| Crystal | Space group | Functional | Result |
|---|---|---|---|
| NaSeBr<sub>4</sub> | P-1 | r2SCAN+rVV10 | V<sub>zz</sub>(Na) -0.38 ×10²¹ V/m²; asymmetry parameter of the electric field gradient at Na 0.30; magnitude of the Na quadrupole coupling constant 0.959 MHz; highest pure quadrupole resonance frequency of sodium 0.487 MHz; V<sub>zz</sub>(Se) -46.3 ×10²¹ V/m²; asymmetry parameter of the electric field gradient at Se 0.05 |
| SrRhPt | Imma | r2SCAN meta-GGA | V<sub>zz</sub>(Sr) -0.23 ×10²¹ V/m²; asymmetry parameter of the electric field gradient at Sr 0.58; magnitude of the Sr quadrupole coupling constant 1.72 MHz; highest pure quadrupole resonance frequency of strontium 0.279 MHz; V<sub>zz</sub>(Rh) -5.20 ×10²¹ V/m²; asymmetry parameter of the electric field gradient at Rh 0.22 |
| Nb<sub>3</sub>MnGa<sub>2</sub>C<sub>2</sub> | P3m1 | r2SCAN meta-GGA | V<sub>zz</sub>(Mn) -0.42 ×10²¹ V/m²; asymmetry parameter of the electric field gradient at Mn 0.00; magnitude of the Mn quadrupole coupling constant 3.36 MHz; highest pure quadrupole resonance frequency of manganese 1.01 MHz |
| cesium dichloroiodide | R-3m | r2SCAN+rVV10 | V<sub>zz</sub>(Cs) 10.0 ×10²¹ V/m²; asymmetry parameter of the electric field gradient at Cs 0.00; magnitude of the Cs quadrupole coupling constant 0.832 MHz; highest pure quadrupole resonance frequency of cesium 0.178 MHz; V<sub>zz</sub>(I) 180 ×10²¹ V/m²; asymmetry parameter of the electric field gradient at I 0.00 |
| C<sub>6</sub>H<sub>6</sub>BIO<sub>2</sub> | P-1 | r2SCAN+rVV10 | V<sub>zz</sub>(B) 3.09 ×10²¹ V/m²; asymmetry parameter of the electric field gradient at B 0.37; magnitude of the B quadrupole coupling constant 3.03 MHz; highest pure quadrupole resonance frequency of boron 1.55 MHz; V<sub>zz</sub>(I) 105 ×10²¹ V/m²; asymmetry parameter of the electric field gradient at I 0.10 |
| SrCo<sub>2</sub>(PO<sub>4</sub>)<sub>2</sub> | P-1 | r2SCAN+U | V<sub>zz</sub>(Sr) 4.26 ×10²¹ V/m²; asymmetry parameter of the electric field gradient at Sr 0.92; magnitude of the Sr quadrupole coupling constant 31.4 MHz; highest pure quadrupole resonance frequency of strontium 4.86 MHz |
| Ba<sub>3</sub>GeAs | P2<sub>1</sub>/m | r2SCAN+rVV10 | V<sub>zz</sub>(Ge) -15.5 ×10²¹ V/m²; asymmetry parameter of the electric field gradient at Ge 0.75; magnitude of the Ge quadrupole coupling constant 73.3 MHz; highest pure quadrupole resonance frequency of germanium 11.6 MHz; V<sub>zz</sub>(As) 0.81 ×10²¹ V/m²; asymmetry parameter of the electric field gradient at As 0.87 |
| Sr2AgGa4Al3 | P-4m2 | r2SCAN meta-GGA | V<sub>zz</sub>(Sr) 1.78 ×10²¹ V/m²; asymmetry parameter of the electric field gradient at Sr 0.84; magnitude of the Sr quadrupole coupling constant 13.2 MHz; highest pure quadrupole resonance frequency of strontium 2.06 MHz; V<sub>zz</sub>(Ag) -2.41 ×10²¹ V/m²; asymmetry parameter of the electric field gradient at Ag 0.00 |
| La<sub>2</sub>GaSn | Amm2 | r2SCAN meta-GGA | V<sub>zz</sub>(Ga) -5.65 ×10²¹ V/m²; asymmetry parameter of the electric field gradient at Ga 0.72; magnitude of the Ga quadrupole coupling constant 23.4 MHz; highest pure quadrupole resonance frequency of gallium 12.6 MHz; V<sub>zz</sub>(Sn) -10.1 ×10²¹ V/m²; asymmetry parameter of the electric field gradient at Sn 0.75 |
| Ba<sub>2</sub>Pd | Pnnm | r2SCAN meta-GGA | V<sub>zz</sub>(Ba) 4.58 ×10²¹ V/m²; asymmetry parameter of the electric field gradient at Ba 0.66; magnitude of the Ba quadrupole coupling constant 26.1 MHz; highest pure quadrupole resonance frequency of barium 14.0 MHz; V<sub>zz</sub>(Pd) -2.27 ×10²¹ V/m²; asymmetry parameter of the electric field gradient at Pd 0.97 |
| NaBa<sub>3</sub>NpO<sub>6</sub> | R-3c | r2SCAN+U | V<sub>zz</sub>(Na) -1.00 ×10²¹ V/m²; asymmetry parameter of the electric field gradient at Na 0.00; magnitude of the Na quadrupole coupling constant 2.53 MHz; highest pure quadrupole resonance frequency of sodium 1.26 MHz; V<sub>zz</sub>(Ba) -7.92 ×10²¹ V/m²; asymmetry parameter of the electric field gradient at Ba 0.35 |
| Sr3Pt4Ge2 | C2/m | r2SCAN meta-GGA | V<sub>zz</sub>(Ge) 7.53 ×10²¹ V/m²; asymmetry parameter of the electric field gradient at Ge 0.10; magnitude of the Ge quadrupole coupling constant 35.7 MHz; highest pure quadrupole resonance frequency of germanium 5.95 MHz |